Calculated properties

[r2SCAN] LaY15O24 [C2]: hull distance = 7 meV atom⁻¹, atomization energy per atom = 7.20 eV per atom, mass per unit volume = 5.09 g cm⁻³